{"formula": "tetragonal Na3SbS4", "case": "ion: Na, by: vacancy, directions: 1", "xc": "a learned potential (on structures that it relaxed and DFT didn't)", "migration barrier for Na by vacancies, by a learned potential [eV]": 0.06}